First-principles data

r²SCAN shifted to the HSE06 gap predicts that Cu2 Ge1 Mn1 S2 Te2 (#5) has a n(0) of 3.09, an ε_inf of 9.55, a refractive index n (λ = 589 nm) of 3.46, a Δn (long-wavelength limit) of 0.189, an optical birefringence at 589 nm of 0.411 and an E_onset (direct absorption, α = 1/μm) of 1.32 eV. r2SCAN gives Ag1 Sr2 Zn3 (#44) a real part of the dielectric function at 633 nm of -12 and a dielectric loss factor ε″ at 633 nm wavelength of 8.5. HSE06+SOC gives GaAs0.125Sb0.875/In0.125Ga0.875Sb on GaSb(001) a CBO (In0.125Ga0.875Sb − GaAs0.125Sb0.875) of 0.076 eV, a VBO (GaAs0.125Sb0.875 − In0.125Ga0.875Sb) of -0.061 eV, a calculated energy gap of GaAs0.125Sb0.875 of 0.438 eV and a calculated energy gap of In0.125Ga0.875Sb of 0.453 eV. r²SCAN+U gives Nb3 O10 U1 (#70) a μ_0M_s of 0.061 T. r2SCAN gives Ag1 In1 Sc2 (#225) a mean Bader charge on scandium atoms of 1.48 e, a mean Bader charge on silver atoms of -1.37 e and a mean Bader charge on indium atoms of -1.59 e. r2SCAN gives Cu1 Gd2 Ni2 (#71) an ε2 at 3 eV excluding the intraband (Drude) term of 14 and an ε2 at 5 eV excluding the intraband (Drude) term of 6.0. r²SCAN+rVV10 predicts that C28H46Ni (#2) has an electron DOS effective mass of 9.5 m_0, a NC (300 K) of 7.3e+20 cm⁻³, an energy separation to the next conduction band of the same spin of 0.00 eV, an E_CBM(opposite spin) − E_CBM of 1.56 eV, a hole effective mass of 14 m_0 and a hole DOS mass mdh of 6.4 m_0. r2SCAN predicts that Ba3Pt8Ga (R3m) has an interband ε2 averaged over 800–2500 nm of 23. r2SCAN gives Ce2Ru2Pb (Cmmm) a free-carrier plasma frequency of 2.97 eV, a r.m.s. Fermi speed of 3.25 ×10⁵ m/s, a product of resistivity and mean free path of 20.1 ×10⁻¹⁶ Ω m², a minimum plasma energy ħω_p of 1.68 eV, a maximum plasma frequency of 3.53 eV and an electrical resistivity times electron mean free path (ρ·λ) for transport along the best axis of 14.9 ×10⁻¹⁶ Ω m². r2SCAN predicts that Al3 Cu1 La2 Pt4 (#115) has a mean Bader charge on lanthanum atoms of 1.64 e, a mean Bader charge on platinum atoms of -2.18 e, a mean Bader charge on copper atoms of 0.02 e and a mean Bader charge on aluminum atoms of 1.81 e. r2SCAN gives a random alloy of Ta1.25Ru0.75O5 (C2/c) an average volume per atom of 11.5 Å³/atom. r2SCAN predicts that Ag1 Er1 Te2 (#113) has a formation enthalpy of -1.15 eV per atom. r2SCAN predicts that Cu1 Hf1 In1 S3 (#11) has an electron DOS effective mass of 2.2 m_0, a NC (300 K) of 8e+19 cm⁻³, an E_CB2 − E_CB1 of 0.30 eV, a hole effective mass of 1.6 m_0, a hole DOS mass mdh of 3.6 m_0 and an effective density of states in the valence band at 300 K of 1.7e+20 cm⁻³. r²SCAN with HSE06 band edges gives H_i in gamma-manganese tetraphosphide an unpaired-spin count for q = +1 of 0.00 and an unpaired-spin count for q = 0 of 1. rVV10 gives chalcopyrite LiGaTe2 (I-42d) a formation enthalpy of -0.60 eV per atom. r2SCAN gives ordered BeSn0.5Si0.5P2 (#82) a frequency of the highest polar LO mode of 614 cm^-1.